Formula, Symmetry, Theory, Result
GeSe2S, "Pna21, #33", HSEsol, unit cell volume 415.8 Å³; number of formula units Z 4
Ba2Pd3, "Cmce, #64", r²SCAN, unit cell volume 509.6 Å³; number of atoms in the cell 20
KNaSe6At2, R3, PET-MAD-S 1.6 (machine-learned potential), "unit cell volume (hexagonal axes, 30 atoms) 1199 Å³"
Sc2MoAl2Ga, C2/m, DFT-LDA, unit cell volume (12 atoms) 202.4 Å³
Sr4MnFeN4, Cm, r²SCAN, unit cell volume 365.0 Å³; number of formula units Z 2
BeP2O5F2, "I213, #199", r²SCAN, unit cell volume (120 atoms) 3406 Å³
BaSr3CaO5, Cm, GGA-PBEsol, unit cell volume (20 atoms) 338.3 Å³
NaTlS3, "Cm, #8", GGA-PBEsol, unit cell volume 246.9 Å³; number of atoms in the cell 10
Na2BeSe2, Ibam, r²SCAN, unit cell volume 421.2 Å³; number of atoms in the cell 20; volume per atom 21.06 Å³
NbV2Si, "Ama2, #40", r²SCAN, unit cell volume 225.7 Å³; number of atoms in the cell 16
Mo2Ru2CoIrSi6, "Fmm2, #42", BEEF-vdW, unit cell volume (Z = 4) 740.6 Å³
Ag4Zn2SnGeS8, "P1, #1", HISS, unit cell volume 356.9 Å³; number of formula units Z 1
AgHg2ScSe3S, "Cm, #8", DFT-LDA, unit cell volume (Z = 2) 415.0 Å³
Hg3Mg6SeS5Te3, "P31m, #157", HSE, unit cell volume (Z = 1) 489.2 Å³; volume per atom 27.18 Å³
Zn2HgPI3, "Pm, #6", GGA-PBEsol, unit cell volume 223.9 Å³; number of formula units Z 1
MgBiO3, R-3, MACE-MPA-0 (machine-learned potential), unit cell volume (hexagonal axes) 417.8 Å³; number of atoms in the cell 30; volume per atom 13.93 Å³
Ni2Co7, "Immm, #71", PET-OMat-S (machine-learned potential), unit cell volume 194.9 Å³; number of atoms in the cell 18; volume per atom 10.83 Å³
La3In2, "Immm, #71", r²SCAN, unit cell volume (10 atoms) 321.8 Å³
Y4TiAl5, P4/mmm, PET-OMat-S (machine-learned potential), unit cell volume 219.0 Å³; number of atoms in the cell 10; volume per atom 21.90 Å³
Hf2Ni2Au, "P4/mbm, #127", r²SCAN, unit cell volume (Z = 2) 158.3 Å³; volume per atom 15.83 Å³
Sr2STe, "R-3m, #166", GGA-PBEsol, unit cell volume (hexagonal axes) 372.3 Å³; number of formula units Z 3
Nd4InSbS9, "P43212, #96", r2SCAN0, unit cell volume 2904 Å³; number of formula units Z 8
Fr2RbH3, I4/mmm, r²SCAN, unit cell volume 385.2 Å³; number of formula units Z 2; volume per atom 32.10 Å³
CuBiSe2, "R-3m, #166", r²SCAN, unit cell volume (hexagonal axes) 269.1 Å³; number of atoms in the cell 12
NaGeSbTe3, "Cm, #8", PET-MAD-S 1.6 (machine-learned potential), unit cell volume (Z = 2) 361.3 Å³; volume per atom 30.11 Å³
CdY3C, Pm-3m, r2SCAN-L, unit cell volume 119.2 Å³; number of atoms in the cell 5
silicon sesquitelluride, "P-31m, #162", rev-vdW-DF2, unit cell volume 280.9 Å³; number of formula units Z 2; volume per atom 28.09 Å³
SrSnO3, Imma, r2SCAN+rVV10, unit cell volume 263.0 Å³; number of atoms in the cell 20; volume per atom 13.15 Å³
Ti4O5, "I4/m, #87", MS-B86bl, unit cell volume 184.4 Å³; number of atoms in the cell 18; volume per atom 10.24 Å³
V2Mo4Co7, "R-3m, #166", GGA-PBE, unit cell volume (hexagonal axes) 485.2 Å³; number of formula units Z 3
Ba2CuSi, "R3m, #160", GGA-PBEsol, unit cell volume (hexagonal axes) 410.4 Å³; number of atoms in the cell 12
WAlS4, "C2/m, #12", r2SCAN+SOC, unit cell volume (24 atoms) 456.2 Å³; volume per atom 19.01 Å³